DFT results

MnPd8 in I4/mmm | DFT-PBEsol (remark: doubtful: two programs disagree under PBEsol) | total magnetic moment per formula unit 5.15 μB
trigonal strontium iridium rhodium oxide SrIrRhO6 in P312, no. 149 | PBEsol+SOC (remark: doubtful) | net magnetic moment 0.09 μB/formula unit
orthorhombic CuSiO3 in Pmma, no. 51 | r2SCAN+rVV10 | magnetic moment 0.00 μB/formula unit
Sc6GaAl3 in P21/m | DFT-r2SCAN | net magnetic moment 0.00 μB/formula unit
tetragonal intermetallic MnRu6Al in P4/mmm, no. 123 | DFT-PBEsol (remark: another spin order may be lower) | net moment per formula unit 0.77 μB
monoclinic LiMg16Zn15Te31F in Cm, no. 8 | HSEsol | net magnetic moment 0.00 μB/formula unit
trigonal rubidium molybdenum oxide RbMo3O8 in P-3m1, no. 164 | DFT-HSE06 | total spin moment per formula unit 0.00 μB
Heusler Ni2ZrGa in Fm-3m, no. 225 | DFT-r2SCAN | magnetic moment per formula unit 0.00 μB
rhombohedral intermetallic YFe3 in R-3m, no. 166 | HSE06+D3 | total moment μ_tot 7.22 μB per formula unit
orthorhombic LiHgOCl in Pmma, no. 51 | DFT-PBE | magnetic moment 0.00 μB per formula unit
hexagonal intermetallic VZn3 in P63/mmc, no. 194 | DFT (LDA) | net magnetic moment 0.00 μB per formula unit
tetragonal cadmium zirconium chloride Cd2ZrCl5 in I4/m, no. 87 | r2SCAN+D4 | net magnetic moment 0.00 μB per formula unit
orthorhombic intermetallic Cs2Pd2Hg in Immm, no. 71 | DFT-r2SCAN | magnetic moment 0.00 μB/formula unit
tetragonal intermetallic Zr3In2Al in P4/mmm, no. 123 | DFT-r2SCAN | magnetic moment 0.00 μB per formula unit
rhombohedral intermetallic La3Pd4 in R-3, no. 148 | DFT-r2SCAN | magnetic moment per formula unit 0.00 μB
orthorhombic barium bismuth iron sulfide Ba2BiFeS5 in Pnma, no. 62 | DFT-PBE (remark: in its own antiferromagnetic order) | magnetic moment 0.00 μB/formula unit
trigonal Ti3B8O6N8 in P3, no. 143 | DFT-r2SCAN | total magnetic moment 0.00 μB/formula unit
orthorhombic gallium aluminum nitride Ga4AlN5 in Imm2, no. 44 | DFT-HSE06 | total spin moment per formula unit 0.00 μB
monoclinic copper silver bismuth fluoride CuAgBiF8 in Cm, no. 8 | DFT-r2SCAN (remark: another spin order may be lower) | net magnetic moment 1.00 μB per formula unit
triclinic thallium copper molybdenum bromide Tl23Cu8MoBr48 in P-1, no. 2 | r2SCAN+U+rVV10 (remark: the magnetic order is undecided) | magnetic moment per formula unit 3.00 μB
cubic double perovskite CoPb2TeO6 | DFT-PBE (remark: not the ground state) | magnetic moment 3.00 μB per formula unit
hexagonal intermetallic IrBeAl in P-62m, no. 189 | DFT-PBE | net magnetic moment 0.00 μB per formula unit
tetragonal LaMo2Si2C in P4/mmm, no. 123 | DFT-r2SCAN | magnetic moment 0.00 μB per formula unit
orthorhombic intermetallic Ba3Au4Al4 in Immm, no. 71 | DFT-r2SCAN | total spin moment 0.00 μB/formula unit
triclinic Ca4NiFeMo2O12 in P-1, no. 2 | r2SCAN+U | net moment 0.00 μB/formula unit
monoclinic barium yttrium sulfide Ba2Y2S5 in C2/m, no. 12 | DFT-r2SCAN | total magnetic moment per formula unit 0.00 μB
trigonal U2N2Se in P-3m1, no. 164 | DFT-r2SCAN | net moment m per formula unit 0.00 μB
orthorhombic manganese iron fluoride Mn2FeF6 in Cmmm, no. 65 | r2SCAN+U | net magnetic moment 1.00 μB per formula unit
trigonal vanadium tungsten nitride VWN2 in P3m1, no. 156 | DFT-PBE (remark: another spin order may be lower) | total spin moment 0.63 μB/formula unit
tetragonal LiBO2 | r2SCAN0 | magnetic moment per formula unit 0.00 μB
tetragonal intermetallic MnCo2Ga4 in P4/mmm, no. 123 | DFT-r2SCAN (remark: the magnetic order is undecided) | magnetic moment 0.00 μB per formula unit
monoclinic copper indium zirconium telluride CuInZrTe4 in Pc, no. 7 | r2SCAN+rVV10 | total magnetic moment 0.00 μB/formula unit